Simulation summary

At the r2SCAN+DMFT at 600 K with a fixed double counting level, BeCoW (No. 74) (double counting: fixed, bands: r2scan, kelvin: 600) shows a magnetic ions' share of the states at the poorer edge of the gap by DMFT, taken as 0 if there is no gap or a wide band sets it of 0.00 %.
At the PBEsol+DMFT at 600 K with U = 7 eV and a fixed double counting level, Pd₄Ni₂Sc (No. 65) (u: 7.0, double counting: fixed, bands: pbesol, kelvin: 600) shows a magnetic ions' share of the states at the poorer edge of the gap by DMFT, taken as 0 if there is no gap or a wide band sets it of 0.00 %.